DFT results

Q: What does r2SCAN meta-GGA give for B20 MnGe?
A: The constant-volume heat capacity (Cv, 50 K) is 13.4 J/(mol K), the constant-volume heat capacity (Cv, 100 K) is 31.6 J/(mol K), the constant-volume heat capacity (Cv, 200 K) is 43.8 J/(mol K), the constant-volume heat capacity (Cv, 298 K) is 47.0 J/(mol K), the constant-volume heat capacity (Cv, 600 K) is 49.2 J/(mol K) and the constant-volume heat capacity (Cv, 1000 K) is 49.6 J/(mol K).